Calculated properties

- glassy S$_{0.76}$Sb$_{0.24}$: r2SCAN+rVV10 (remark: a learned potential made the glass) density 3.307 g/cm^3, mean bond distance 2.358 Å